{"formula": "rock salt lanthanum monoarsenide", "sg": "Fm-3m", "xc": "DFT-LDA", "conventional cell volume (Z = 4) [Å³]": 224.3}
{"formula": "BeSnBi2", "sg": "P3m1", "xc": "r²SCAN+rVV10", "cell volume V (Z = 8) [Å³]": 914.6, "volume per atom [Å³]": 28.58}
{"formula": "orthorhombic TiV2Co6Sn3", "sg": "Immm", "xc": "PET-OMat-S (machine-learned potential)", "volume of the conventional unit cell (24 atoms) [Å³]": 330.4}
{"formula": "tetragonal Ir4MgZnTi2", "sg": "I4/mmm", "xc": "DFT (r2SCAN)", "unit-cell volume [Å³]": 229.9, "number of atoms in the cell": 16}
{"formula": "tetragonal ZrLi", "sg": "P4/nmm", "xc": "DFT (PBEsol)", "unit cell volume (Z = 2) [Å³]": 83.64}
{"formula": "tetragonal ScSi2NbO8", "sg": "I-4m2", "xc": "DFT (r2SCAN)", "cell volume V [Å³]": 249.8, "number of atoms in the cell": 24}
{"formula": "orthorhombic Co5Cu", "sg": "Amm2", "xc": "DFT (r2SCAN)", "unit cell volume [Å³]": 129.6, "number of atoms in the cell": 12}
{"formula": "orthorhombic Hf3Mn", "sg": "Cmcm", "xc": "DFT (r2SCAN)", "unit cell volume (Z = 4) [Å³]": 324.5}
{"formula": "tetragonal YLuV2Se8", "sg": "I-4", "xc": "r²SCAN-L", "conventional cell volume [Å³]": 594.8, "number of atoms in the cell": 24, "volume per atom [Å³]": 24.78}
{"formula": "KYbPS4", "sg": "Pnma", "xc": "r²SCAN+rVV10", "unit cell volume [Å³]": 672.3, "number of atoms in the cell": 28, "volume per atom [Å³]": 24.01}
{"formula": "zinc blende indium monoantimonide", "sg": "F-43m", "xc": "DFT-LDA", "unit-cell volume [Å³]": 268.3, "number of atoms in the cell": 8}
{"formula": "cubic SbO", "sg": "Pm-3m", "xc": "DFT (PBEsol)", "unit cell volume (Z = 3) [Å³]": 98.65, "volume per atom [Å³]": 16.44}
{"formula": "tetragonal NbZrO4", "sg": "P-4m2", "xc": "PET-OMat-S (machine-learned potential)", "unit cell volume (6 atoms) [Å³]": 67.69}
{"formula": "LuGa3O6", "sg": "Aea2", "xc": "DFT (r2SCAN)", "conventional cell volume (80 atoms) [Å³]": 810.4, "volume per atom [Å³]": 10.13}
{"formula": "orthorhombic W2CSi", "sg": "Pmn21", "xc": "hybrid DFT (HSE06)", "unit-cell volume [Å³]": 102.4, "number of atoms in the cell": 8, "volume per atom [Å³]": 12.80}
{"formula": "VTi3Si2Ge2", "sg": "Pmmm", "xc": "DFT (r2SCAN)", "cell volume (Z = 1) [Å³]": 118.4, "volume per atom [Å³]": 14.80}
{"formula": "NbW2C2N", "sg": "Amm2", "xc": "hybrid DFT (HSE06)", "unit-cell volume [Å³]": 125.2, "number of atoms in the cell": 12, "volume per atom [Å³]": 10.44}
{"formula": "tetragonal Ca2Pb3Ga3", "sg": "P-4m2", "xc": "DFT (PBEsol)", "unit cell volume [Å³]": 193.6, "number of atoms in the cell": 8}
{"formula": "beta-bismuth sesquioxide", "xc": "DFT (r2SCAN)", "unit-cell volume [Å³]": 347.6, "number of atoms in the cell": 20, "volume per atom [Å³]": 17.38}
{"formula": "orthorhombic GdCoAl5", "sg": "Cmcm", "xc": "r²SCAN+rVV10", "cell volume V (28 atoms) [Å³]": 517.4}
{"formula": "A15 V3Co", "xc": "DFT (PBE)", "cell volume [Å³]": 100.4, "number of atoms in the cell": 8}
{"formula": "tetragonal ScZr2Al", "sg": "P4/mmm", "xc": "SevenNet-l3i5 (machine-learned potential)", "unit cell volume (Z = 1) [Å³]": 84.83, "volume per atom [Å³]": 21.21}
{"formula": "orthorhombic Ge2ZrTiO6", "sg": "Pmm2", "xc": "DFT (r2SCAN)", "conventional cell volume (10 atoms) [Å³]": 132.9}
{"formula": "perovskite TbVO3", "sg": "Pnma", "xc": "DFT (r2SCAN)", "unit cell volume (Z = 4) [Å³]": 225.4, "volume per atom [Å³]": 11.27}